First-principles data

At the r²SCAN level, Ti3Al5 (P4/mmm) shows an interband ε2 at 0.5 eV of 61, an interband ε2 at 0.75 eV of 57, an interband ε2 at 1 eV of 38, an interband ε2 at 1.25 eV of 31, an interband ε2 at 1.5 eV of 26 and an interband ε2 at 2 eV of 21.
At the r2SCAN+rVV10 level, SrCa3Pd (Pmn21) shows an interband ε2 at 3 eV of 1.9 and an interband ε2 at 5 eV of 2.5.
At the r²SCAN level, Ba2PtIn7 (P-4m2) shows an interband ε2 at 3 eV of 10 and an interband ε2 at 5 eV of 5.1.
At the r²SCAN level, MgRh2Zn2 (C2/m) shows an interband ε2 at 0.5 eV of 53, an interband ε2 at 0.75 eV of 51, an interband ε2 at 1 eV of 41, an interband ε2 at 1.25 eV of 30, an interband ε2 at 1.5 eV of 23 and an interband ε2 at 2 eV of 17.
At the r²SCAN level, SrCa5Mg3 (P6_3/mcm) shows an interband ε2 at 0.5 eV of 101, an interband ε2 at 0.75 eV of 37, an interband ε2 at 1 eV of 17, an interband ε2 at 1.25 eV of 11, an interband ε2 at 1.5 eV of 7.2 and an interband ε2 at 2 eV of 3.6.
At the r²SCAN level, Nb3W2B6 (Cmmm) shows an interband ε2 at 0.5 eV of 97, an interband ε2 at 0.75 eV of 72, an interband ε2 at 1 eV of 50, an interband ε2 at 1.25 eV of 34, an interband ε2 at 1.5 eV of 24 and an interband ε2 at 2 eV of 16.
At the r²SCAN level, Ba4AgP (P4/mmm) shows an interband ε2 at 3 eV of 9.7 and an interband ε2 at 5 eV of 4.4.
According to r²SCAN, SrCu2Al2 (I4/mmm) has an interband ε2 at 0.5 eV of 35, an interband ε2 at 0.75 eV of 20, an interband ε2 at 1 eV of 25, an interband ε2 at 1.25 eV of 28, an interband ε2 at 1.5 eV of 22 and an interband ε2 at 2 eV of 13.
At the r²SCAN level, NpC (R-3m) shows an interband ε2 at 0.5 eV of 31, an interband ε2 at 0.75 eV of 23, an interband ε2 at 1 eV of 20, an interband ε2 at 1.25 eV of 17, an interband ε2 at 1.5 eV of 14 and an interband ε2 at 2 eV of 17.
According to r²SCAN, InTi4N3 (P63/mmc) has an interband ε2 at 0.5 eV of 59, an interband ε2 at 0.75 eV of 65, an interband ε2 at 1 eV of 50, an interband ε2 at 1.25 eV of 34, an interband ε2 at 1.5 eV of 38 and an interband ε2 at 2 eV of 27.
According to r²SCAN, TiCoB (Pnma) has an interband ε2 at 3 eV of 18 and an interband ε2 at 5 eV of 11.
At the r²SCAN level, Ta2NiRh2 (Cmc2_1) shows an interband ε2 at 3 eV of 25 and an interband ε2 at 5 eV of 15.
At the r²SCAN level, CaLaPd5Sn2 (P4/mmm) shows an interband ε2 at 0.5 eV of 59, an interband ε2 at 0.75 eV of 31, an interband ε2 at 1 eV of 18, an interband ε2 at 1.25 eV of 21, an interband ε2 at 1.5 eV of 16 and an interband ε2 at 2 eV of 19.
At the r²SCAN level, Mg4Au2In (R-3m) shows an interband ε2 at 0.5 eV of 76, an interband ε2 at 0.75 eV of 58, an interband ε2 at 1 eV of 43, an interband ε2 at 1.25 eV of 30, an interband ε2 at 1.5 eV of 24 and an interband ε2 at 2 eV of 25.
According to r²SCAN, BaAu3Ga2 (Cmcm) has an interband ε2 at 3 eV of 11 and an interband ε2 at 5 eV of 5.2.
According to r²SCAN, NiSiAsP2 (Cm) has an interband ε2 at 3 eV of 16 and an interband ε2 at 5 eV of 13.
At the r²SCAN level, B2 MgAg shows an interband ε2 at 3 eV of 3.6 and an interband ε2 at 5 eV of 2.3.
At the r²SCAN level, Zr4Ir2In5 (P2/m) shows an interband ε2 at 3 eV of 15 and an interband ε2 at 5 eV of 12.
At the r²SCAN level, AgAuAl (I4mm) shows an interband ε2 at 3 eV of 11 and an interband ε2 at 5 eV of 3.9.
According to r²SCAN, Zr5Ru4Ga (P4/mmm) has an interband ε2 at 0.5 eV of 78, an interband ε2 at 0.75 eV of 58, an interband ε2 at 1 eV of 39, an interband ε2 at 1.25 eV of 30, an interband ε2 at 1.5 eV of 31 and an interband ε2 at 2 eV of 26.
At the r²SCAN level, Hf2ZrP (Cmcm) shows an interband ε2 at 3 eV of 16 and an interband ε2 at 5 eV of 10.
According to r²SCAN, La2Cu3AuGe4 (P-4m2) has an interband ε2 at 0.5 eV of 76, an interband ε2 at 0.75 eV of 45, an interband ε2 at 1 eV of 27, an interband ε2 at 1.25 eV of 18, an interband ε2 at 1.5 eV of 15 and an interband ε2 at 2 eV of 20.
According to r²SCAN, La3Pd4Zn7 (C2/m) has an interband ε2 at 0.5 eV of 101, an interband ε2 at 0.75 eV of 62, an interband ε2 at 1 eV of 38, an interband ε2 at 1.25 eV of 29, an interband ε2 at 1.5 eV of 25 and an interband ε2 at 2 eV of 17.
At the r²SCAN level, YAu5 (F-43m) shows an interband ε2 at 3 eV of 8.7 and an interband ε2 at 5 eV of 6.2.
At the r²SCAN level, MgCu2Zn10 (Fmmm) shows an interband ε2 at 3 eV of 11 and an interband ε2 at 5 eV of 3.1.
According to r²SCAN, Ni4GaB (Immm) has an interband ε2 at 3 eV of 7.6 and an interband ε2 at 5 eV of 7.8.
At the r²SCAN level, SrRu2P2 (I4/mmm) shows an interband ε2 at 0.5 eV of 11, an interband ε2 at 0.75 eV of 10, an interband ε2 at 1 eV of 10, an interband ε2 at 1.25 eV of 10, an interband ε2 at 1.5 eV of 14 and an interband ε2 at 2 eV of 13.
According to r2SCAN+U, CuNi3O6 (Cmmm) has an interband ε2 at 3 eV of 9.6 and an interband ε2 at 5 eV of 4.0.
According to r²SCAN, La2Ir2Sn (C2/c) has an interband ε2 at 3 eV of 17 and an interband ε2 at 5 eV of 8.9.
At the r²SCAN level, Ag2CuAl (P4mm) shows an interband ε2 at 0.5 eV of 24, an interband ε2 at 0.75 eV of 44, an interband ε2 at 1 eV of 27, an interband ε2 at 1.25 eV of 28, an interband ε2 at 1.5 eV of 22 and an interband ε2 at 2 eV of 12.
At the r²SCAN level, Cr2GaC (R-3m) shows an interband ε2 at 3 eV of 16 and an interband ε2 at 5 eV of 13.
According to r²SCAN, Hf4Ga3Al (Pmm2) has an interband ε2 at 0.5 eV of 26, an interband ε2 at 0.75 eV of 27, an interband ε2 at 1 eV of 25, an interband ε2 at 1.25 eV of 22, an interband ε2 at 1.5 eV of 18 and an interband ε2 at 2 eV of 13.